First-principles data

1. ZrPdAu4 (space group C2/m): r²SCAN mean atomic volume 17 Å3/atom
2. Ca₂Pd₃RhSn₄ (space group P-4m2, tetragonal): r²SCAN Ca 3d partial density of states at the Fermi level per eV per Ca atom 0.36, Rh 4d partial density of states at the Fermi level per eV per Rh atom 0.90, Pd 4d partial density of states at the Fermi level per eV per Pd atom 0.27, Sn 5s partial density of states at the Fermi level per eV per Sn atom 0.047, Sn 5p partial density of states at the Fermi level per eV per Sn atom 0.49
3. ordered Cd₀.₂₅Zn₀.₇₅Se (space group P-43m, cubic), Hᵢ center, defect formation energy minimized over growth conditions: r2SCAN with HSE06 band edges energy of defect formation with the Fermi level at the gap centre 1.77 eV
4. (010)-oriented F₈NaO₄Rb₄VW surface (space group Cm, monoclinic): r2SCAN+rVV10 surface energy 0.5 J/m2